DFT (r2SCAN) run on Hf5FeCo4 (P4/mmm) finished: plasma frequency = 4.17 eV, rms Fermi velocity = 5.04 ×10⁵ m/s, resistivity times mean free path = 14.8 ×10⁻¹⁶ Ω m², lowest plasma frequency = 3.97 eV, highest plasma frequency = 4.27 eV, resistivity times mean free path along best axis = 14.0 ×10⁻¹⁶ Ω m²
hybrid DFT (HSE06) run on Lu2Mo3O12 (Pbcn), Mo on the Lu site (MoLu) finished: transition level above valence band (+1/0) = 3.21 eV, transition level below conduction band (+1/0) = 2.28 eV
DFT (r2SCAN) run on Y2RhZn3 (Cm) finished: absorption of a small sphere in water (400 to 700 nm) = 20 μm²/μm³, absorption of a small sphere in water (700 to 1350 nm) = 4.5 μm²/μm³
hybrid DFT (HSE06) run on BaSnScNbO6 (R3m) finished: volume = 13.9 Å³ per atom
DFT (r2SCAN) run on Cu15InAl4 (P4/mmm) finished: electrons per atom (filled shells, Cu 3d) = 9.7, band centre from the Fermi level (filled shells, Cu 3d) = -3.46 eV, electrons per atom (filled shells, In 5s) = 1.3, band centre from the Fermi level (filled shells, In 5s) = -6.59 eV, electrons per atom (filled shells, In 5p) = 2.7, band centre from the Fermi level (filled shells, In 5p) = -4.00 eV
BLYP run on MgBe2P2 (P-3m1), (11-20) surface, 10.9 Å film finished: surface electron affinity = 3.41 eV
r2SCAN + spin-orbit coupling run on BeGa2S4 (I-42m) finished: valence split off energy = 0.082 eV, valence spin splitting = 0.00 meV, conduction spin splitting = 0.00 meV
DFT (r2SCAN) run on Hf3Zr3FeAl2 (P-62m) finished: Curie Weiss temperature = 263 K
r2SCAN+rVV10 run on amorphous Ge45Ga17Se26Te12 (remark: a learned potential made the glass) finished: density = 5.12 g/cm³
DFT (r2SCAN) run on Ca2HfTaP4 (P2/m) finished: field gradient Vzz (Hf) = -8.32 ×10²¹ V/m², field gradient's asymmetry (Hf) = 0.56, quadrupole coupling size (Hf) = 678 MHz, highest NQR line (Hf) = 140 MHz, field gradient Vzz (Ta) = -9.63 ×10²¹ V/m², field gradient's asymmetry (Ta) = 0.71
DFT (PBEsol) run on Na3Ba2CaP2Bi (Amm2) finished: lowest optical phonon at the zone centre (negative if imaginary) = 59.11 cm⁻¹
DFT (r2SCAN) run on Rh5Ga6 (Immm) finished: resistivity at 300 K (a) = 12 μΩ cm, resistivity at 300 K (b) = 30 μΩ cm, resistivity at 300 K (c) = 23 μΩ cm